* TiTaMo (space group I4mm): r²SCAN volume of the unit cell 100.3 Å³, number of atoms in the cell 6
* RuPt2Ni2Al5 (space group P4mm): PET-OMat-S (machine-learned potential) volume of the unit cell 134.2 Å³, number of atoms in the cell 10, volume per atom 13.42 Å³
* Ti2BiSb3 (space group Fmm2): HSE06 volume of the unit cell 523.0 Å³, number of atoms in the cell 24, volume per atom 21.79 Å³
* Y2Ni (space group C2/m): r²SCAN volume of the unit cell (Z = 4) 294.4 Å³
* Ag2CuGeS4 (space group I-4): LDA volume of the unit cell 313.5 Å³, number of formula units Z 2
* Heusler Co2TiSi: rev-vdW-DF2 volume of the unit cell 187.2 Å³, number of formula units Z 4
* KAlW2O8 (potassium aluminium tungstate) (space group P-3m1): r²SCAN volume of the unit cell 188.2 Å³, number of atoms in the cell 12, volume per atom 15.68 Å³
* CaAu8 (space group P-31m): r²SCAN volume of the unit cell 165.0 Å³, number of formula units Z 1, volume per atom 18.33 Å³
* Ta3Ni4Cu (space group Pmmm): MACE-MPA-0 (machine-learned potential) volume of the unit cell (8 atoms) 108.6 Å³
* MgRh2In (space group R-3m): r²SCAN volume of the unit cell (hexagonal axes) 186.9 Å³, number of atoms in the cell 12
* ZrSnSe2S (space group Pnma): HSE06+D3 volume of the unit cell (20 atoms) 493.2 Å³
* wurtzite boron arsenide: GGA-PBE volume of the unit cell 55.79 Å³, number of atoms in the cell 4
* rock-salt yttrium monophosphide: r²SCAN+rVV10 volume of the unit cell 181.9 Å³, number of atoms in the cell 8, volume per atom 22.74 Å³
* C2H18MnN2O12S2 (space group P-1): r²SCAN+U+rVV10 volume of the unit cell 314.5 Å³, number of atoms in the cell 37
* MgNi2Cu3 (space group P6/mmm): GGA-PBEsol volume of the unit cell 77.37 Å³, number of formula units Z 1
* WSe3 (space group Im-3): GFN1-xTB (tight binding) volume of the unit cell (32 atoms) 660.2 Å³
* SnTe (space group Cmcm): SCAN+rVV10 volume of the unit cell (8 atoms) 298.4 Å³
* Rb3Cu8S6 (space group C2/m): r²SCAN volume of the unit cell 652.8 Å³, number of atoms in the cell 34
* HfNbSi2C4 (space group P3m1): GGA-PBEsol volume of the unit cell (Z = 1) 100.2 Å³, volume per atom 12.52 Å³
* Y4CoSc3W4O24 (space group P1): r²SCAN+rVV10 volume of the unit cell 430.2 Å³, number of atoms in the cell 36
* TiGe2Si9N16 (space group Pm): r²SCAN volume of the unit cell 307.2 Å³, number of atoms in the cell 28
* SrMoO4 (strontium molybdate) (space group I4_1/amd): optB88-vdW volume of the unit cell (Z = 4) 402.7 Å³, volume per atom 16.78 Å³
* Zr5TaSi4 (space group P4/m): r²SCAN volume of the unit cell 181.7 Å³, number of atoms in the cell 10
* Sr2MgZn (space group P4mm): rVV10 (remark: doubtful: it relaxed to a cell whose proportions differ from the given one's by over 8%) volume of the unit cell (4 atoms) 134.4 Å³, volume per atom 33.60 Å³